Calculated properties

compound	method	calculated change of the functional's gap to the ZrBeSi-type form [eV]	change of volume to the ZrBeSi-type form [%]
half-Heusler LiInSn	the relaxation of a second structure type (r²SCAN)	0.00	-5.7